Calculated properties

Within PBEsol+DMFT, MnPt3Co2 (Pm) (on the lattice of MnFe3Co2) is found to have a Sommerfeld coefficient of 45.720 mJ/(mol K²).

Sc2Al3Ge2 (C2/m) was studied in r2SCAN, where its energy above the ground-state hull equals 30 meV atom⁻¹, its energy of cohesion equals 4.32 eV atom⁻¹, its density of states at the Fermi level equals 0.31 per eV per atom, its band value of the electronic specific heat coefficient equals 5.11 mJ/(mol K²) and its mass density equals 4.26 g/cm^3.

ordered SnSe0.75S0.25 (P2/c) was studied in r2SCAN+rVV10, where its energy above the ground-state hull equals 58 meV atom⁻¹, its energy of cohesion equals 3.56 eV atom⁻¹, its density of states at the Fermi level equals 0.002 per eV per atom, its band value of the electronic specific heat coefficient equals 0.010 mJ/(mol K²), its mass density equals 5.88 g/cm^3 and its formation enthalpy with spin-orbit coupling equals -0.421 eV atom⁻¹.

Within PBEsol+DMFT, VWSe3Te (P3m1) (in the unit cell of NbWSe3Te) is found to have a Sommerfeld coefficient of 20.970 mJ/(mol K²).

Within r2SCAN, Cr3Ni3Rh2 (Immm) is found to have an energy above the ground-state hull of 60 meV atom⁻¹, an energy of cohesion of 4.43 eV atom⁻¹, a density of states at the Fermi level of 0.86 per eV per atom, a band value of the electronic specific heat coefficient of 16.24 mJ/(mol K²) and a mass density of 9.08 g/cm^3.

Y4Cr2NbSbO14 (C2/m) was studied in a learned potential, quasi-harmonic to first order, at constant pressure, on a structure that the potential relaxed and DFT didn't, where its C_p at room temperature (MLIP) equals 422 J/(mol K).

TbNi2Si2 (I4/mmm) was studied in r2SCAN, where its energy above the ground-state hull equals 0.0 meV atom⁻¹, its density of states at the Fermi level equals 0.60 per eV per atom, its band value of the electronic specific heat coefficient equals 7.10 mJ/(mol K²) and its mass density equals 7.45 g/cm^3.

ordered Ba0.25Sr0.75S (Cmmm) was studied in r2SCAN+rVV10, where its constant-volume heat capacity (Cv, 50 K) equals 15.4 J/(mol K), its constant-volume heat capacity (Cv, 100 K) equals 33.4 J/(mol K), its constant-volume heat capacity (Cv, 200 K) equals 44.6 J/(mol K), its constant-volume heat capacity (Cv, 298 K) equals 47.4 J/(mol K), its constant-volume heat capacity (Cv, 600 K) equals 49.2 J/(mol K) and its constant-volume heat capacity (Cv, 1000 K) equals 49.6 J/(mol K).

MnRh5Cu2 (I4/mmm) was studied in r2SCAN, where its energy above the ground-state hull equals 59 meV atom⁻¹, its energy of cohesion equals 4.84 eV atom⁻¹, its density of states at the Fermi level equals 0.99 per eV per atom, its band value of the electronic specific heat coefficient equals 18.72 mJ/(mol K²) and its mass density equals 10.95 g/cm^3.

Sc2YN3 (Immm) was studied in PBEsol, where its linear CTE α_avg (300 K) equals 8.757 ppm/°C, its mode-averaged Grüneisen parameter at room temperature equals 1.913, its heat capacity at constant pressure (300 K) equals 120.18 J/(mol K) and its absolute entropy at 298.15 K equals 106.62 J/(mol K).

C5H9N2O8Tm (C2221) was studied in r2SCAN+rVV10, where its constant-volume heat capacity (Cv, 50 K) equals 75 J/(mol K), its constant-volume heat capacity (Cv, 100 K) equals 165 J/(mol K), its constant-volume heat capacity (Cv, 200 K) equals 248 J/(mol K), its constant-volume heat capacity (Cv, 298 K) equals 298 J/(mol K), its constant-volume heat capacity (Cv, 600 K) equals 415 J/(mol K) and its constant-volume heat capacity (Cv, 1000 K) equals 503 J/(mol K).

Within r2SCAN, Sc3Rh2Si4 (Pnma) is found to have an energy above the ground-state hull of 0.0 meV atom⁻¹, an energy of cohesion of 5.64 eV atom⁻¹, a density of states at the Fermi level of 0.40 per eV per atom, a band value of the electronic specific heat coefficient of 8.37 mJ/(mol K²) and a mass density of 5.13 g/cm^3.

Within PBEsol+DMFT, MoMnRuZn (F-43m) (in the unit cell of MoMnFeZn) is found to have a Sommerfeld coefficient of 23.308 mJ/(mol K²).

TiIr5 (F-43m) was studied in PBEsol+DMFT, where its Sommerfeld coefficient equals 21.072 mJ/(mol K²).

MgScTiS4 (Imma) was studied in r2SCAN, where its energy above the ground-state hull equals 44 meV atom⁻¹, its energy of cohesion equals 4.99 eV atom⁻¹, its density of states at the Fermi level equals 0.24 per eV per atom, its band value of the electronic specific heat coefficient equals 4.06 mJ/(mol K²) and its mass density equals 2.80 g/cm^3.

Within r2SCAN, NiSb2 co-doped with Cu (2 of 8 Ni sites) and Bi (3 of 16 Sb sites) (remark: it fails the test of stability) is found to have a ΔV/V on formation from the elements of -12.5 %, a formation energy of -0.0890 eV/atom and a ΔE vs. competing phases of 0.057 eV/atom.